{"compound": "Cu(111) in contact with LiGaO2(100)", "method": "r2SCAN+rVV10", "separation between the metal and substrate slabs [Å]": 2.04}
{"compound": "Pb(001) on CaO(001) (rock salt structure)", "method": "r2SCAN+rVV10", "separation between the metal and substrate slabs [Å]": 2.98}
{"compound": "CuPd(110) in contact with SrO(001)", "method": "r2SCAN+rVV10", "separation between the metal and substrate slabs [Å]": 2.46}
{"compound": "TiN(001) in contact with ZrSiO4(101)", "method": "r2SCAN+rVV10", "separation between the metal and substrate slabs [Å]": 2.08}
{"compound": "Pb(001) on TiO2(100) (rutile structure)", "method": "r2SCAN+rVV10", "separation between the metal and substrate slabs [Å]": 2.71}
{"compound": "Mo(110) in contact with YF3(010)", "method": "r2SCAN+rVV10", "separation between the metal and substrate slabs [Å]": 2.24}
{"compound": "In(101) in contact with β-gallia-structured Ga2O3(010)", "method": "r2SCAN+rVV10", "separation between the metal and substrate slabs [Å]": 2.13}
{"compound": "Rh(111) in contact with Al-terminated Ti3AlC2(0001)", "method": "r2SCAN+rVV10", "separation between the metal and substrate slabs [Å]": 1.90}
{"compound": "Ru(0001) on Sr-ended SrZrO3(101) (orthorhombic perovskite structure)", "method": "r2SCAN+rVV10", "separation between the metal and substrate slabs [Å]": 2.39}